Task: estimate the r2SCAN meta-GGA result for YInAl$_{2}$O$_{6}$ (Cm).
Answer: volume per atom 11.3 Å3/atom

Task: estimate the r²SCAN+rVV10 result for Ca$_{2}$Os$_{2}$I (P6$_{3}$/mmc).
Answer: volume per atom 26.3 Å3/atom

Q: What does DFT (PBEsol) give for Al$_{6}$P$_{5}$As (P$\bar{4}$m2)?
A: The volume per atom is 20.8 Å3/atom.

Task: estimate the DFT (PBEsol) result for CaAl$_{2}$SiGeO$_{8}$ (P3).
Answer: volume per atom 13.3 Å3/atom